With r2SCAN+rVV10, we obtain for monoclinic BaAs$_{2}$ in Pc, monoclinic a unit cell volume of 529.7 Å³, a number of formula units Z of 6 and a volume per atom of 29.43 Å³. With r²SCAN, we obtain for RhSn in P213 a volume of the unit cell (Z = 4) of 136.9 Å³. With PET-OMat-S (machine-learned potential), we obtain for monoclinic RuCo$_{5}$ in C2/m, monoclinic a cell volume of 137.3 Å³ and a number of formula units Z of 2. With GGA-PBE, we obtain for trigonal CdZn$_{2}$Se$_{3}$ in P3m1, trigonal a unit cell volume of 153.5 Å³ and a number of atoms in the cell of 6. Calculations on CaInO2I in C2/m with HSE yield a unit cell volume of 415.6 Å³ and a number of formula units Z of 4. Calculations on tetragonal RuCoSi$_{2}$ in P4/mmm, tetragonal with SCAN yield a cell volume V (Z = 1) of 44.97 Å³ and a volume per atom of 11.24 Å³. With r²SCAN, we obtain for rhombohedral Cm$_{2}$SeS in R-3m, rhombohedral a unit cell volume (hexagonal axes) of 285.1 Å³, a number of atoms in the cell of 12 and a volume per atom of 23.76 Å³. With GFN1-xTB (tight binding), we obtain for In4GaScN6 in Pmm2 a unit-cell volume of 159.9 Å³, a number of atoms in the cell of 12 and a volume per atom of 13.33 Å³.